Calculated properties

With DFT-r2SCAN, we obtain for Mg2SnSiN4 (I-42m) an energy above the hull (EAH) of 74 meV atom⁻¹, a cohesive energy (E_coh) of 4.67 eV atom⁻¹, a D_calc of 4.33 g/cm3 and an E_form (SOC) of -0.859 eV atom⁻¹.
With r2SCAN+U, we obtain for monoclinic NiPdAlF6 (No. 15) an energy above the hull (EAH) of 158 meV atom⁻¹ and a D_calc of 4.39 g/cm3.
With DFT-r2SCAN, we obtain for KNa2BO3 (Pmmn) an energy above the hull (EAH) of 0.0 meV atom⁻¹, a cohesive energy (E_coh) of 4.68 eV atom⁻¹ and a D_calc of 2.58 g/cm3.
With r2SCAN+U, we obtain for monoclinic CuFe3(PO4)4 (No. 6) an energy above the hull (EAH) of 30 meV atom⁻¹ and a D_calc of 3.76 g/cm3.
With r2SCAN+rVV10, we obtain for triclinic NiIn2Se4 (No. 1) an energy above the hull (EAH) of 51 meV atom⁻¹, a cohesive energy (E_coh) of 3.53 eV atom⁻¹ and a D_calc of 5.51 g/cm3.
With r2SCAN+rVV10, we obtain for monoclinic PtSe2O5 (No. 15) an energy above the hull (EAH) of 68 meV atom⁻¹, a cohesive energy (E_coh) of 3.89 eV atom⁻¹, a D_calc of 6.22 g/cm3 and an E_form (SOC) of -0.665 eV atom⁻¹.
Calculations on orthorhombic Ba3PtSb2 (No. 62) with r2SCAN+rVV10 yield an energy above the hull (EAH) of 25 meV atom⁻¹, a cohesive energy (E_coh) of 4.24 eV atom⁻¹, a D_calc of 6.64 g/cm3 and an E_form (SOC) of -1.163 eV atom⁻¹.
Calculations on CuInF5 (C2/c) with r2SCAN+U yield an energy above the hull (EAH) of 30 meV atom⁻¹ and a D_calc of 4.86 g/cm3.
With r2SCAN+U, we obtain for monoclinic Bi2FeSnO6 (No. 14) an energy above the hull (EAH) of 63 meV atom⁻¹, a D_calc of 8.77 g/cm3 and an E_form (SOC) of -1.444 eV atom⁻¹.
With DFT-r2SCAN, we obtain for monoclinic MgAu2F8 (No. 14) an energy above the hull (EAH) of 0.0 meV atom⁻¹, a cohesive energy (E_coh) of 3.33 eV atom⁻¹, a D_calc of 6.17 g/cm3 and an E_form (SOC) of -1.939 eV atom⁻¹.
With DFT-r2SCAN, we obtain for orthorhombic Sr2MgMoN4 (No. 59) an energy above the hull (EAH) of 40 meV atom⁻¹, a cohesive energy (E_coh) of 4.80 eV atom⁻¹ and a D_calc of 4.52 g/cm3.
With DFT-r2SCAN, we obtain for triclinic SrLa7Cu3ZnO16 (No. 1) an energy above the hull (EAH) of 25 meV atom⁻¹, a cohesive energy (E_coh) of 5.95 eV atom⁻¹ and a D_calc of 6.89 g/cm3.
Calculations on Ag5Rh2F12 (C2/m) with DFT-r2SCAN yield an energy above the hull (EAH) of 56 meV atom⁻¹, a cohesive energy (E_coh) of 3.33 eV atom⁻¹ and a D_calc of 5.85 g/cm3.
Calculations on monoclinic K4(H6TeO6)(P4O12)·2H2O (No. 15) with DFT-r2SCAN yield an energy above the hull (EAH) of 28 meV atom⁻¹, a cohesive energy (E_coh) of 4.31 eV atom⁻¹, a D_calc of 2.62 g/cm3 and an E_form (SOC) of -1.760 eV atom⁻¹.
With r2SCAN+U+rVV10, we obtain for tetragonal Sr2CuO2Br2 (No. 139) an energy above the hull (EAH) of 0.0 meV atom⁻¹ and a D_calc of 5.27 g/cm3.
With r2SCAN+rVV10, we obtain for monoclinic CdS2O3·2H2O (No. 14) an energy above the hull (EAH) of 39 meV atom⁻¹, a cohesive energy (E_coh) of 3.72 eV atom⁻¹ and a D_calc of 3.18 g/cm3.
With r2SCAN+rVV10, we obtain for orthorhombic Sr5Sn2Sb6 (No. 55) an energy above the hull (EAH) of 0.0 meV atom⁻¹, a cohesive energy (E_coh) of 3.50 eV atom⁻¹, a D_calc of 5.24 g/cm3 and an E_form (SOC) of -0.932 eV atom⁻¹.
With DFT-r2SCAN, we obtain for hexagonal Sc(BF4)3 (No. 176) an energy above the hull (EAH) of 3 meV atom⁻¹, a cohesive energy (E_coh) of 5.38 eV atom⁻¹ and a D_calc of 2.86 g/cm3.
Calculations on monoclinic In2NCl2 (No. 12) with r2SCAN+rVV10 yield an energy above the hull (EAH) of 97 meV atom⁻¹, a cohesive energy (E_coh) of 3.30 eV atom⁻¹ and a D_calc of 3.84 g/cm3.
With DFT-r2SCAN, we obtain for monoclinic AgSb2O6 (No. 12) an energy above the hull (EAH) of 31 meV atom⁻¹, a cohesive energy (E_coh) of 3.95 eV atom⁻¹, a D_calc of 6.46 g/cm3 and an E_form (SOC) of -1.166 eV atom⁻¹.
With r2SCAN+U, we obtain for orthorhombic ZnFeF4 (No. 65) an energy above the hull (EAH) of 7 meV atom⁻¹ and a D_calc of 4.60 g/cm3.
With DFT-r2SCAN, we obtain for tetragonal LaYO2Te (No. 107) an energy above the hull (EAH) of 21 meV atom⁻¹, a cohesive energy (E_coh) of 6.46 eV atom⁻¹, a D_calc of 6.18 g/cm3 and an E_form (SOC) of -3.255 eV atom⁻¹.
With r2SCAN+rVV10, we obtain for K3Sm2TbSe6 (C2/m) (remark: 4f levels left out) an energy above the hull (EAH) of 1 meV atom⁻¹ and a D_calc of 4.96 g/cm3.
Calculations on Lu2PbAt2 (P-3m1) with r2SCAN+rVV10 yield an energy above the hull (EAH) of 6 meV atom⁻¹, a D_calc of 9.18 g/cm3, an E_form (SOC) of -0.872 eV atom⁻¹ and a density of states at the Fermi energy including spin-orbit interaction of 0.10 per eV per atom.
Calculations on triclinic C12H14Cl2N2OSZn (No. 2) with r2SCAN+rVV10 yield an energy above the hull (EAH) of 222 meV atom⁻¹, a cohesive energy (E_coh) of 4.63 eV atom⁻¹ and a D_calc of 1.75 g/cm3.
With r2SCAN+rVV10, we obtain for monoclinic C15H12N2O3 (No. 4) an energy above the hull (EAH) of 315 meV atom⁻¹, a cohesive energy (E_coh) of 5.14 eV atom⁻¹ and a D_calc of 1.40 g/cm3.
With r2SCAN+rVV10, we obtain for rhombohedral CaLaAsSe (No. 160) an energy above the hull (EAH) of 67 meV atom⁻¹, a cohesive energy (E_coh) of 5.07 eV atom⁻¹ and a D_calc of 4.93 g/cm3.
Calculations on monoclinic BaLaMnTe4 (No. 11) with r2SCAN+rVV10 yield an energy above the hull (EAH) of 39 meV atom⁻¹, a cohesive energy (E_coh) of 4.29 eV atom⁻¹ and a D_calc of 5.88 g/cm3.
With DFT-r2SCAN, we obtain for K2TeF7 (C2/c) an energy above the hull (EAH) of 69 meV atom⁻¹, a cohesive energy (E_coh) of 3.52 eV atom⁻¹, a D_calc of 3.42 g/cm3 and an E_form (SOC) of -2.501 eV atom⁻¹.
Calculations on monoclinic K2ThF7 (No. 15) with DFT-r2SCAN yield an energy above the hull (EAH) of 28 meV atom⁻¹, a cohesive energy (E_coh) of 4.86 eV atom⁻¹, a D_calc of 4.76 g/cm3 and an E_form (SOC) of -3.482 eV atom⁻¹.
With r2SCAN+rVV10, we obtain for monoclinic KHfS3 (No. 15) an energy above the hull (EAH) of 33 meV atom⁻¹, a cohesive energy (E_coh) of 4.95 eV atom⁻¹, a D_calc of 4.03 g/cm3 and an E_form (SOC) of -1.578 eV atom⁻¹.
With r2SCAN+rVV10, we obtain for monoclinic Tl3ScSe3 (No. 11) an energy above the hull (EAH) of 5 meV atom⁻¹, a cohesive energy (E_coh) of 3.78 eV atom⁻¹, a D_calc of 7.35 g/cm3 and an E_form (SOC) of -0.960 eV atom⁻¹.